Simulation summary

formula & symmetry & theory & remark & total spin moment [μB per formula unit] \\
\hline
Mn$_{2}$As$_{2}$O$_{7}$ (manganese pyroarsenate) & C2/m, #12 & BLYP+U & not the ground state & 10.00 \\